Computed values

orthorhombic lithium magnesium zirconium oxide Li2MgZrO4 (space group Imm2) was studied in r2SCAN meta-GGA, where its volume of the unit cell (48 atoms) equals 478.6 Å³.
cubic Hf-Li-Zn compound HfLi4Zn (space group F-43m) was studied in OFR2, where its unit cell volume (24 atoms) equals 377.6 Å³.
Within r2SCAN meta-GGA, monoclinic indium oxide In3O4 (space group P2_1/c) is found to have a unit cell volume (Z = 4) of 413.6 Å³.
cubic magnesium zinc sulfide Mg3ZnS4 (space group Pm-3m) was studied in r2SCAN meta-GGA, where its unit cell volume equals 138.2 Å³ and its number of formula units Z equals 1.
Sr2CeZrO6 (space group R3) was studied in r2SCAN meta-GGA, where its unit-cell volume (hexagonal axes) equals 475.8 Å³ and its number of formula units Z equals 3.
Within MACE-MPA-0 (machine-learned potential), Nb4B2GeSe (space group P-6m2) is found to have a unit cell volume of 119.0 Å³, a number of atoms in the cell of 8 and a volume per atom of 14.88 Å³.
Within SevenNet-l3i5 (machine-learned potential), tetragonal copper lanthanum niobium oxide CuLaNb2O7 (space group I-4m2) is found to have a unit cell volume of 301.4 Å³ and a number of atoms in the cell of 22.
orthorhombic calcium indium aluminum selenide Ca2InAlSe5 (space group Cmc2_1) was studied in r²SCAN+rVV10, where its volume of the unit cell equals 875.9 Å³ and its number of formula units Z equals 4.
monoclinic Cu-Au-Zn compound Cu3Au2Zn2 (space group C2/m) was studied in r2SCAN meta-GGA, where its conventional cell volume (14 atoms) equals 195.4 Å³.
Within DFT (PBEsol), orthorhombic Fe-Pt-Pd-Ni compound FePtPdNi (space group Pmmm) is found to have a cell volume of 52.18 Å³ and a number of formula units Z of 1.
Within HSE06+D3, monoclinic GeBr3 (space group C2/m) is found to have a conventional cell volume (16 atoms) of 547.2 Å³.
Within MACE-MPA-0 (machine-learned potential), CoPdZn2N (space group P4/mmm) is found to have a volume of the conventional unit cell (5 atoms) of 62.31 Å³ and a volume per atom of 12.46 Å³.
Within r2SCAN meta-GGA, KYF4 (space group P4/mmm) is found to have a volume of the unit cell (6 atoms) of 90.79 Å³ and a volume per atom of 15.13 Å³.
Within r2SCAN meta-GGA, Nb2W2TiC5 (space group P3m1) is found to have a conventional cell volume of 109.1 Å³, a number of formula units Z of 1 and a volume per atom of 10.91 Å³.
trigonal indium gallium phosphide In5GaP6 (space group P31m) was studied in DFT (PBE), where its unit cell volume (Z = 1) equals 304.4 Å³.
face-centered cubic actinium was studied in r²SCAN+D3(BJ)-ATM, where its unit-cell volume equals 172.6 Å³ and its number of atoms in the cell equals 4.
tetragonal Au-Cu-Al compound AuCu5Al2 (space group I4/mmm) was studied in r2SCAN meta-GGA, where its volume of the conventional unit cell equals 207.2 Å³, its number of formula units Z equals 2 and its volume per atom equals 12.95 Å³.
Within r²SCAN+U, Cu3MgO4 (space group P-43n) is found to have a volume of the unit cell (16 atoms) of 161.1 Å³.
Within PET-MAD-S 1.6 (machine-learned potential), cubic Na3PoF (space group Pm-3m) is found to have a unit cell volume of 106.1 Å³, a number of formula units Z of 1 and a volume per atom of 21.22 Å³.
T2-Al2MgC2 was studied in PET-OMat-S (machine-learned potential), where its cell volume V (Z = 1) equals 57.70 Å³.
Within DFT (PBEsol), cubic perovskite lead metastannate (space group Pm-3m) is found to have a conventional cell volume (Z = 1) of 67.24 Å³.
monoclinic magnesium manganese vanadium oxide MgMnV2O8 (space group C2/m) was studied in r²SCAN+U, where its unit-cell volume (24 atoms) equals 278.6 Å³.
Within DFT-LDA, tetragonal SnGa4Sb2Te (space group I-42m) is found to have a cell volume V of 451.1 Å³ and a number of formula units Z of 2.
fluorite-type Ga2Au was studied in vdW-DF3-opt2, where its unit-cell volume (12 atoms) equals 235.3 Å³.
Ga2SeS (space group Pmn21) was studied in rVV10, where its unit cell volume equals 385.4 Å³, its number of formula units Z equals 4 and its volume per atom equals 24.09 Å³.
triclinic hafnium zirconium selenide Hf3ZrSe8 (space group P1) was studied in r2SCAN meta-GGA, where its cell volume V equals 275.0 Å³ and its number of atoms in the cell equals 12.
tetragonal gallium aluminum nitride GaAl3N4 (space group I-42m) was studied in HSE06 hybrid DFT, where its unit-cell volume (16 atoms) equals 170.1 Å³.
Zn2Sc2O5 (space group P21/c) was studied in r2SCAN meta-GGA, where its cell volume (72 atoms) equals 850.3 Å³.
full-Heusler SnCo2V was studied in HSE12s (remark: doubtful: the cell isn't fully relaxed), where its volume of the unit cell (Z = 4) equals 259.2 Å³.
Within MACE-MPA-0 (machine-learned potential), monoclinic ytterbium yttrium oxide YbYO4 (space group Cm) is found to have a unit cell volume of 161.2 Å³ and a number of atoms in the cell of 12.
Ga3AlN4 (space group P3m1) was studied in GFN1-xTB (tight binding), where its unit cell volume equals 102.5 Å³ and its number of formula units Z equals 1.
Within r²SCAN+rVV10, BiTh2AsN2 (space group Amm2) is found to have a unit cell volume (12 atoms) of 271.7 Å³.